Simulation summary

Q: What does r2SCAN give for PtSi$_2$O$_6$ [P4$_2$/mnm]?
A: The net magnetic moment is 0.00 μB/formula unit.

Q: What does r2SCAN give for Co$_4$Fe$_3$Mn [P4/mmm]?
A: The net magnetic moment is 18.92 μB/formula unit.

Q: What does LDA give for dicobalt silicide [Pnma]?
A: The net magnetic moment is 0.73 μB/formula unit.

Task: estimate the r²SCAN+rVV10 result for SnPdS [P2$_1$3].
Answer: net magnetic moment 0.00 μB/formula unit

Task: estimate the r2SCAN result for Pa$_3$Cs$_4$Ge$_4$O$_{17}$ [C2/m].
Answer: net magnetic moment 1.00 μB/formula unit

Task: estimate the r2SCAN result for PtPdTi$_6$ [Pm$\bar{3}$].
Answer: net magnetic moment 1.00 μB/formula unit

Q: What does HSE06 give for MnNbRb$_2$F$_6$ [Fm$\bar{3}$m] (remark: doubtful: a reported test of magnetic order or of stability may not show what is said of it; another spin order may be lower)?
A: The net magnetic moment is 2.0 μB/formula unit.

Task: estimate the WC result for Fe3GaSn2 [P6/mmm] (remark: not the ground state).
Answer: net magnetic moment 5.09 μB/formula unit

Task: estimate the LDA result for CrZrVHfN$_4$ [Pmm2] (remark: another spin order may be lower).
Answer: net magnetic moment 3.01 μB/formula unit

Q: What does r2SCAN give for KRuO3 [Pm-3m]?
A: The net magnetic moment is 0.00 μB/formula unit.

Q: What does WC give for Co$_3$Nb [I4/mmm] (remark: another spin order may be lower)?
A: The net magnetic moment is 1.85 μB/formula unit.

Q: What does r2SCAN give for Sc3Hf2Ga3 [P63/mcm]?
A: The net magnetic moment is 0.00 μB/formula unit.

Task: estimate the r2SCAN result for PdNi5 [C2/m] (remark: another spin order may be lower).
Answer: net magnetic moment 3.99 μB/formula unit

Q: What does r2SCAN give for Ru$_4$VSc$_3$ [P4/mmm]?
A: The net magnetic moment is 0.00 μB/formula unit.

Q: What does r²SCAN+U give for TiAmMnCaO$_6$ [Pc]?
A: The net magnetic moment is 2.0 μB/formula unit.

Q: What does r2SCAN give for Ti$_2$ZrS$_6$ [C2/m]?
A: The net magnetic moment is 0.00 μB/formula unit.

Q: What does r2SCAN give for Sn$_2$TiO$_4$ [P2$_1$/c]?
A: The net magnetic moment is 0.00 μB/formula unit.

Q: What does r2SCAN give for Au$_4$AgTi [Pmmm]?
A: The net magnetic moment is 0.93 μB/formula unit.

Q: What does r2SCAN give for Rh$_2$NiSr$_8$ [P$\bar{1}$]?
A: The net magnetic moment is 0.52 μB/formula unit.

Q: What does HSE06+D3 give for InZn$_2$NaTe$_4$ [I$\bar{4}$2m]?
A: The net magnetic moment is 0.00 μB/formula unit.

Q: What does r2SCAN give for Ca2BeN2 [C2/m]?
A: The net magnetic moment is 0.00 μB/formula unit.

Task: estimate the r²SCAN+rVV10 result for CsBaTa3Ru8In2Sn5 [Pmm2] (remark: the magnetic order is undecided).
Answer: net magnetic moment 0.17 μB/formula unit

Q: What does r2SCAN give for SnCuGdSe$_3$ [Cmcm]?
A: The net magnetic moment is 0.00 μB/formula unit.

Task: estimate the r2SCAN result for Rh$_5$NiFe$_6$ [Immm].
Answer: net magnetic moment 25.65 μB/formula unit

Task: estimate the r2SCAN result for Nb6Mn6BeSi3As2 [P21/m] (remark: the magnetic order is undecided).
Answer: net magnetic moment 12.98 μB/formula unit

Q: What does r²SCAN+rVV10 give for Pd$_8$PrB [Cmmm] (remark: 4f moments left out)?
A: The net magnetic moment is 0.00 μB/formula unit.

Q: What does BEEF-vdW give for FeCaPbN$_2$ [C2/m] (remark: another spin order may be lower)?
A: The net magnetic moment is 1.78 μB/formula unit.

Task: estimate the r2SCAN result for GaCrV [P3m1].
Answer: net magnetic moment 0.00 μB/formula unit

Q: What does r2SCAN give for La6Fe13Sn [I4/mcm]?
A: The net magnetic moment is 0.00 μB/formula unit.

Q: What does r2SCAN give for Hf3Ni2CuAl3 [P-62m]?
A: The net magnetic moment is 0.00 μB/formula unit.

Q: What does r²SCAN+rVV10 give for C6H9GdO9 [P21]?
A: The net magnetic moment is 7.0 μB/formula unit.

Q: What does r2SCAN give for OsCrSr$_2$O$_6$ [R$\bar{3}$]?
A: The net magnetic moment is 0.00 μB/formula unit.